Simulation summary

IrO2 [No. 136], biaxially strained by +2.4% in the (001) plane
functional: r²SCAN
N(E) within ~0.2 eV of EF: 0.510 states/eV per atom
E_strained − E_unstrained: 17.43 meV atom⁻¹
mean biaxial stress (tension positive): 10.45 GPa

Ta [No. 229], biaxially strained by +0.5% in the (001) plane
functional: spline MEAM (force field)
E_strained − E_unstrained: 0.759 meV atom⁻¹
mean biaxial stress (tension positive): 1.302 GPa

Ti2Nb3CrN6 [P3m1]
functional: GGA-PBE
N(E) within ~0.4 eV of EF: 0.422 states/eV per atom
spin polarisation of the electronic states near the Fermi level: -2.20 %
largest on-site spin moment: 2.115 μ_B

TaO2F [Pmma]
functional: r²SCAN+rVV10
formation energy: -3.3 eV atom⁻¹